DFT results

CsGaSb2 (P42/mnm) | r²SCAN+rVV10 | net magnetic moment: 0.00 μB/formula unit
Mo2Fe (Fmmm, No. 69) | vdW-DF2 (remark: another spin order may be lower) | total spin moment: 2.15 μB/formula unit
Sc3O4 (Pm-3m, No. 221) | DFT-PBEsol | total magnetic moment per formula unit: 0.00 μB
KMgAlP2 (P2/m) | DFT-HSE06 | total spin moment per formula unit: 0.00 μB
CaZn3S4 (P3m1, No. 156) | DFT-r2SCAN | total spin moment: 0.00 μB per formula unit
Mg3W2B10 (C2/m, No. 12) | DFT-PBE | net magnetic moment: 0.00 μB/formula unit
NiNb2O6 (C2/c, No. 15) | r²SCAN+U (remark: the magnetic order is undecided) | total spin moment: 2.00 μB/formula unit
YMnRuGe2 (I-4m2) | DFT-r2SCAN | magnetic moment: 2.86 μB per formula unit
RePd5Si (P4/mmm, No. 123) | DFT-PBEsol (remark: another spin order may be lower) | total magnetic moment: 1.92 μB/formula unit
Ga2O3 (P1, No. 1) | DFT-r2SCAN | magnetic moment: 0.00 μB per formula unit
Sr2CuTeO6 (I4/m) | DFT-PBE (remark: other calculations of this phase find no net moment) | total magnetic moment per formula unit: 1.0 μB
Mg15Si (P-6m2, No. 187) | DFT-r2SCAN | magnetic moment: 0.00 μB/formula unit
C10H10Br4Cl2CuN2 (C2/c, No. 15) | r²SCAN+rVV10 | magnetic moment: 0.00 μB/formula unit
CsCeCdSe3 (Cmcm) | revPBE (remark: in its own antiferromagnetic order) | total moment μ_tot: 0.00 μB per formula unit
K2PtCl6-type Rb2TiCl6 | r²SCAN+rVV10 | total spin moment: 0.00 μB per formula unit
PuO (R-3m) | TM | total magnetic moment: 0.00 μB per formula unit
Pt2MnGa (Fm-3m) | DFT-r2SCAN (remark: another spin order may be lower) | magnetic moment: 4.43 μB/formula unit
Na3ErCl6 (P2_1/c, No. 14) | MS0 (remark: other calculations of this phase find no net moment) | net moment: 3.0 μB/formula unit
CsAlCl4 (I-4) | DFT-r2SCAN | magnetic moment: 0.00 μB per formula unit
TiMo3Co8 (P-4m2, No. 115) | DFT-PBEsol (remark: another spin order may be lower) | total magnetic moment per formula unit: 3.57 Bohr magnetons
ZrPtCoZn (I-4m2, No. 119) | TPSS (remark: another spin order may be lower) | total spin moment: 1.02 μB per formula unit
Nb4Fe5Ge (P4/mmm, No. 123) | MS-B86bl (remark: another spin order may be lower) | magnetic moment per formula unit: 4.89 μB
w-AlN | DFT-HSE06 | total magnetic moment per formula unit: 0.00 μB
Ge2AsTe (R-3m) | r²SCAN+rVV10 | magnetic moment: 0.00 μB/formula unit
CrMn2Ir5 (Pbam) | DFT-r2SCAN | total magnetic moment: 2.2 μB per formula unit
Fe7AlN2 (P4/mmm, No. 123) | DFT-HSE06 (remark: another spin order may be lower) | magnetic moment: 17.50 μB per formula unit
LiAlSi2N4 (Pmn2_1, No. 31) | DFT-r2SCAN | total spin moment: 0.00 μB per formula unit
Zr2NiAs2 (P6_3/mmc, No. 194) | DFT-PBE | net magnetic moment: 0.00 μB per formula unit
B2 MnNi (Pm-3m, No. 221) | DFT-r2SCAN | magnetic moment: 4.8 μB per formula unit
Cu2VSeO3 (Cm, No. 8) | r²SCAN+D3(BJ) (remark: another spin order may be lower) | magnetic moment per formula unit: 1.00 μB
MnFe2Ni9 (P-3m1, No. 164) | DFT-PBEsol | total spin moment: 14.19 μB/formula unit
TiNi2Si2 (P4/mbm) | LAK | net magnetic moment: 0.31 μB per formula unit